Simulation summary

ZrPt9Zn2 (space group P4/mmm) by DFT (r2SCAN) => unscreened plasma energy of free electrons 4.53 eV, least unscreened plasma energy over polarisations 3.45 eV, sunlight absorbed by an opaque piece 38 %, daylight through a 10 nm film 11 %, width of hyperbolic range 0.00 eV, mean interband ε2 from 800 to 2500 nm 37
CuSbAsTe (space group R-3m) by r2SCAN+rVV10 => unscreened plasma energy of free electrons 2.98 eV, least unscreened plasma energy over polarisations 1.63 eV, lowest plasmon 16.61 eV, sunlight absorbed by an opaque piece 59 %, daylight through a 10 nm film 48 %, width of hyperbolic range 0.00 eV
Sc2Cu6Al (space group P-3m1, No. 164) by DFT (r2SCAN) => unscreened plasma energy of free electrons 4.47 eV, least unscreened plasma energy over polarisations 4.26 eV, lowest plasmon 13.31 eV, plasmonic quality −ε1/ε2 at 633 nm 1.0, sunlight absorbed by an opaque piece 31 %, daylight through a 10 nm film 38 %
Ag5Al2 (space group C2/m, No. 12) by DFT (r2SCAN) => unscreened plasma energy of free electrons 7.88 eV, least unscreened plasma energy over polarisations 7.77 eV, plasmonic quality −ε1/ε2 at 633 nm 0.87, sunlight absorbed by an opaque piece 23 %, daylight through a 10 nm film 28 %, width of hyperbolic range 0.00 eV
Mg2Rh3Ir3B4 (space group Pm, No. 6) by DFT (r2SCAN) => unscreened plasma energy of free electrons 4.16 eV, least unscreened plasma energy over polarisations 3.81 eV, lowest plasmon 17.67 eV, sunlight absorbed by an opaque piece 50 %, daylight through a 10 nm film 28 %, width of hyperbolic range 0.00 eV
EuCu (space group Pm-3m) by DFT (r2SCAN) => unscreened plasma energy of free electrons 4.98 eV, lowest plasmon 10.19 eV, sunlight absorbed by an opaque piece 45 %, daylight through a 10 nm film 37 %, mean interband ε2 from 800 to 2500 nm 18
Mg8PtSi2 (space group C2/m, No. 12) by DFT (r2SCAN) => unscreened plasma energy of free electrons 3.45 eV, least unscreened plasma energy over polarisations 3.02 eV, lowest plasmon 13.28 eV, sunlight absorbed by an opaque piece 39 %, daylight through a 10 nm film 13 %, width of hyperbolic range 0.00 eV
TiNi2Pd3 (space group Cmmm, No. 65) by DFT (r2SCAN) => unscreened plasma energy of free electrons 3.94 eV, least unscreened plasma energy over polarisations 3.16 eV, lowest plasmon 10.20 eV, plasmonic quality −ε1/ε2 at 633 nm 0.06, sunlight absorbed by an opaque piece 36 %, daylight through a 10 nm film 12 %
LaNi4Ga (space group Cmmm) by DFT (r2SCAN) => unscreened plasma energy of free electrons 3.31 eV, least unscreened plasma energy over polarisations 3.02 eV, lowest plasmon 14.03 eV, plasmonic quality −ε1/ε2 at 633 nm 0.36, sunlight absorbed by an opaque piece 35 %, daylight through a 10 nm film 24 %
La2RhGa3 (space group Fmmm) by DFT (r2SCAN) => unscreened plasma energy of free electrons 2.90 eV, least unscreened plasma energy over polarisations 2.06 eV, lowest plasmon 12.76 eV, plasmonic quality −ε1/ε2 at 633 nm 0.19, sunlight absorbed by an opaque piece 42 %, daylight through a 10 nm film 37 %
CoNi6Pd (space group P4/mmm, No. 123) by DFT (r2SCAN) => unscreened plasma energy of free electrons 6.39 eV, least unscreened plasma energy over polarisations 6.20 eV, plasmonic quality −ε1/ε2 at 633 nm 0.78, sunlight absorbed by an opaque piece 26 %, daylight through a 10 nm film 20 %, width of hyperbolic range 0.00 eV
ScPtGaAl (space group Cmc21, No. 36) by DFT (r2SCAN) => unscreened plasma energy of free electrons 4.04 eV, least unscreened plasma energy over polarisations 3.15 eV, lowest plasmon 15.90 eV, plasmonic quality −ε1/ε2 at 633 nm 0.10, sunlight absorbed by an opaque piece 44 %, daylight through a 10 nm film 25 %
La2Ru2Zn (space group C2/c) by DFT (r2SCAN) => unscreened plasma energy of free electrons 2.10 eV, least unscreened plasma energy over polarisations 1.76 eV, lowest plasmon 13.40 eV, sunlight absorbed by an opaque piece 44 %, daylight through a 10 nm film 19 %, width of hyperbolic range 0.00 eV
Ag3S2Br2 (space group C2/m, No. 12) by DFT (r2SCAN) => unscreened plasma energy of free electrons 2.12 eV, least unscreened plasma energy over polarisations 1.39 eV, lowest plasmon 1.78 eV, width of clear window above plasmon 0.00 eV, sunlight absorbed by an opaque piece 75 %, daylight through a 10 nm film 88 %
Ag3HfF8 (space group Pm-3m, No. 221) by DFT (r2SCAN) => unscreened plasma energy of free electrons 0.88 eV, lowest plasmon 0.80 eV, width of clear window above plasmon 2.09 eV, sunlight absorbed by an opaque piece 91 %, daylight through a 10 nm film 97 %, mean interband ε2 from 800 to 2500 nm 0.42
Hf3TaSb (space group C2/m, No. 12) by DFT (r2SCAN) => unscreened plasma energy of free electrons 2.66 eV, least unscreened plasma energy over polarisations 1.70 eV, lowest plasmon 18.72 eV, sunlight absorbed by an opaque piece 45 %, daylight through a 10 nm film 19 %, width of hyperbolic range 0.00 eV
YMoN2 (space group Pnma) by DFT (r2SCAN) => unscreened plasma energy of free electrons 1.91 eV, least unscreened plasma energy over polarisations 1.63 eV, lowest plasmon 14.41 eV, sunlight absorbed by an opaque piece 60 %, daylight through a 10 nm film 37 %, width of hyperbolic range 0.00 eV
La2NiPt (space group Amm2) by DFT (r2SCAN) => unscreened plasma energy of free electrons 4.97 eV, least unscreened plasma energy over polarisations 4.14 eV, lowest plasmon 11.57 eV, plasmonic quality −ε1/ε2 at 633 nm 0.14, sunlight absorbed by an opaque piece 43 %, daylight through a 10 nm film 26 %
SrSc4Al5 (space group P4/mmm, No. 123) by DFT (r2SCAN) => unscreened plasma energy of free electrons 3.12 eV, least unscreened plasma energy over polarisations 1.09 eV, lowest plasmon 13.53 eV, plasmonic quality −ε1/ε2 at 633 nm 0.02, sunlight absorbed by an opaque piece 43 %, daylight through a 10 nm film 19 %
Ca2MgScSe4 (space group P2/m, No. 10) by DFT (r2SCAN) => unscreened plasma energy of free electrons 2.89 eV, least unscreened plasma energy over polarisations 2.63 eV, lowest plasmon 1.28 eV, width of clear window above plasmon 0.11 eV, sunlight absorbed by an opaque piece 75 %, daylight through a 10 nm film 88 %
CaSc5S6 (space group C2/m, No. 12) by DFT (r2SCAN) => unscreened plasma energy of free electrons 4.50 eV, least unscreened plasma energy over polarisations 3.82 eV, lowest plasmon 2.57 eV, width of clear window above plasmon 0.98 eV, plasmonic quality −ε1/ε2 at 633 nm 2.2, sunlight absorbed by an opaque piece 32 %
LaAl2 (lanthanum dialuminide) (space group P63/mmc, No. 194) by DFT (r2SCAN) => unscreened plasma energy of free electrons 3.57 eV, least unscreened plasma energy over polarisations 3.43 eV, lowest plasmon 13.03 eV, plasmonic quality −ε1/ε2 at 633 nm 0.14, sunlight absorbed by an opaque piece 36 %, daylight through a 10 nm film 15 %
IrPd2Zn3Ga3 (space group P-62m) by DFT (r2SCAN) => unscreened plasma energy of free electrons 4.80 eV, least unscreened plasma energy over polarisations 4.14 eV, lowest plasmon 17.02 eV, plasmonic quality −ε1/ε2 at 633 nm 0.28, sunlight absorbed by an opaque piece 35 %, daylight through a 10 nm film 24 %
La6RuIr (space group R-3, No. 148) by DFT (r2SCAN) => unscreened plasma energy of free electrons 2.42 eV, least unscreened plasma energy over polarisations 2.37 eV, lowest plasmon 10.23 eV, plasmonic quality −ε1/ε2 at 633 nm 0.24, sunlight absorbed by an opaque piece 42 %, daylight through a 10 nm film 29 %
Nd2Zn5Pb (space group Cmcm, No. 63) by DFT (r2SCAN) => unscreened plasma energy of free electrons 2.96 eV, least unscreened plasma energy over polarisations 1.85 eV, lowest plasmon 13.23 eV, sunlight absorbed by an opaque piece 43 %, daylight through a 10 nm film 23 %, width of hyperbolic range 0.00 eV
La3Ir4Ge4 (space group Immm, No. 71) by DFT (r2SCAN) => unscreened plasma energy of free electrons 2.85 eV, least unscreened plasma energy over polarisations 2.09 eV, lowest plasmon 14.56 eV, sunlight absorbed by an opaque piece 48 %, daylight through a 10 nm film 29 %, width of hyperbolic range 0.00 eV
Y3Pd2Zn9 (space group Immm, No. 71) by DFT (r2SCAN) => unscreened plasma energy of free electrons 3.62 eV, least unscreened plasma energy over polarisations 2.86 eV, lowest plasmon 13.27 eV, plasmonic quality −ε1/ε2 at 633 nm 0.80, sunlight absorbed by an opaque piece 33 %, daylight through a 10 nm film 32 %
Sr2Au6Sn3 (space group P-62m, No. 189) by DFT (r2SCAN) => unscreened plasma energy of free electrons 3.69 eV, least unscreened plasma energy over polarisations 3.12 eV, lowest plasmon 11.09 eV, plasmonic quality −ε1/ε2 at 633 nm 0.39, sunlight absorbed by an opaque piece 38 %, daylight through a 10 nm film 34 %
YScRh2 (space group Fm-3m, No. 225) by DFT (r2SCAN) => unscreened plasma energy of free electrons 4.85 eV, lowest plasmon 11.37 eV, plasmonic quality −ε1/ε2 at 633 nm 0.40, sunlight absorbed by an opaque piece 41 %, daylight through a 10 nm film 44 %, mean interband ε2 from 800 to 2500 nm 33
Nb2VRh (space group P42/mmc, No. 131) by DFT (r2SCAN) => unscreened plasma energy of free electrons 3.38 eV, least unscreened plasma energy over polarisations 2.67 eV, lowest plasmon 10.56 eV, plasmonic quality −ε1/ε2 at 633 nm 0.17, sunlight absorbed by an opaque piece 32 %, daylight through a 10 nm film 12 %
HoTe3 (holmium tritelluride) (space group Cmcm, No. 63) by r2SCAN+rVV10 => unscreened plasma energy of free electrons 5.99 eV, least unscreened plasma energy over polarisations 0.63 eV, lowest plasmon 16.78 eV, plasmonic quality −ε1/ε2 at 633 nm 1.3, sunlight absorbed by an opaque piece 42 %
Au2RhIn (space group I-4m2, No. 119) by DFT (r2SCAN) => unscreened plasma energy of free electrons 5.93 eV, least unscreened plasma energy over polarisations 4.97 eV, plasmonic quality −ε1/ε2 at 633 nm 0.01, sunlight absorbed by an opaque piece 41 %, daylight through a 10 nm film 29 %, width of hyperbolic range 0.00 eV